DFT results

I3In2Na (Immm, No. 71) by SCAN+rVV10 → electron effective mass 0.39 m0